Simulation summary

La$_2$RhCd (space group Fm$\bar{3}$m, #225); r2SCAN meta-GGA; unit cell volume 420.5 Å³; number of formula units Z 4
Cs3ScBr6 (space group C2/c); r2SCAN+rVV10; unit cell volume (80 atoms) 3015 Å³
BaPt$_2$Al$_2$ (space group P4/nmm, #129); r2SCAN meta-GGA; unit cell volume 210.3 Å³; number of formula units Z 2; volume per atom 21.03 Å³
B20 nickel monosilicide (space group P2$_1$3, #198); DFT (PBEsol); unit cell volume 89.26 Å³; number of atoms in the cell 8; volume per atom 11.16 Å³
V$_{12}$Co$_3$Ni (space group Pmmm, #47); r2SCAN meta-GGA; unit cell volume 197.3 Å³; number of atoms in the cell 16
Ag$_2$Ga$_2$TeS$_3$ (space group C2, #5); r2SCAN+rVV10; unit cell volume (16 atoms) 370.4 Å³
Sr$_2$Al$_2$Te$_5$ (space group P$\bar{3}$m1, #164); rev-vdW-DF2; unit cell volume (Z = 1) 316.4 Å³; volume per atom 35.16 Å³
ErAu$_2$ (space group I4/mmm, #139); HSEsol; unit cell volume (Z = 2) 117.8 Å³; volume per atom 19.63 Å³
SrPtGaAl$_2$ (space group I4mm, #107); r2SCAN meta-GGA; unit cell volume (Z = 2) 203.2 Å³
Ca4RuAg (space group C2/c); r2SCAN meta-GGA; unit cell volume (24 atoms) 701.3 Å³
pilsenite (Bi$_4$Te$_3$); DFT (PBE); unit cell volume (hexagonal axes) 755.9 Å³; number of formula units Z 3; volume per atom 35.99 Å³
In$_{13}$CmSe$_{21}$ (space group P1, #1); r2SCAN+rVV10; unit cell volume (35 atoms) 934.5 Å³; volume per atom 26.70 Å³
Y$_3$Ni$_4$As$_4$ (space group Immm, #71); r2SCAN meta-GGA; unit cell volume 375.8 Å³; number of formula units Z 2
SrCu$_2$O$_2$ (space group I4$_1$/amd, #141); rigid-ion Morse (force field) (remark: doubtful: it relaxed to a cell whose proportions differ from the given one's by over 8%); unit cell volume (20 atoms) 273.4 Å³
delta-tantalum nitride (space group Fm$\bar{3}$m, #225); PET-OMat (a learned potential that was trained on PBE), at its own relaxed structure and not DFT's; unit cell volume (Z = 4) 86.24 Å³
TaAs (tantalum arsenide) (space group Pnma, #62); PET-OMAD-S (machine-learned potential); unit cell volume (8 atoms) 138.9 Å³